Calculated properties

crystal	space group	theory	result
Er2SeS2(011) surface	No. 71	r2SCAN+rVV10	surface energy 0.58 J/m2
P6_3mc InN(11-20) on F-43m AlAs(110)	-	r2SCAN+rVV10	work of separation 1.52 J/m²; shortest distance across 1.85 Å; interface dipole -0.732 eV